ScAsO3 (space group R3m) by G0W0 with the Bethe-Salpeter equation (from r²SCAN) => lowest direct excitonic transition energy from G₀W₀ and the Bethe–Salpeter equation 5.97 eV, calculated E_b of the optical-gap exciton 0.76 eV